Simulation summary

Ba in 6 nm of Ga23In13N36 by HSE06 multiphonon and radiative capture coefficients in Shockley-Read-Hall statistics -> base-10 logarithm of the SRH lifetime τ_SRH -8.53 s
Ba defect in Al9Ga12In15N36 (layer thickness 10 nm) by HSE06 multiphonon and radiative capture coefficients in Shockley-Read-Hall statistics -> base-10 logarithm of the SRH lifetime τ_SRH -7.88 s